Simulation summary

Y4Zr3O12 (P-1), Tm incorporated on the Y sublattice, site 2i at 0.3 0.13 0.61, in the growth that favours it most / r2SCAN with HSE06 band edges / defect formation enthalpy with the Fermi energy at midgap 0.11 eV
Cs2KNp2O7 (P-1) / r2SCAN+U / largest spin magnetic moment in an atom-centered sphere 1.66 μB
Sr2Ir4AlSi3 (P-4m2) / r²SCAN / wavelength at the reflectance minimum 520 nm / reflectance at the dip 44 %
Co3Ga2Ge (Cmmm) / r²SCAN / heat of formation -0.10 eV per atom